{"formula": "α-cadmium diphosphide", "case": "missing phosphorus atom, on the 4a site, fractional coordinates 0.01, 0.73, 0.15", "xc": "DD-RSH-CAM", "charge-state transition level (+1/0) referenced to the VBM [eV]": 1.12, "donor ionization energy (+1/0) [eV]": 1.04, "acceptor ionization energy (0/−1) [eV]": 1.17, "charge-state transition level (0/−1) under the CBM [eV]": 1.00, "charge-state transition level (−1/−2) referenced to the VBM [eV]": 2.06, "charge-state transition level (−1/−2) under the CBM [eV]": 0.11}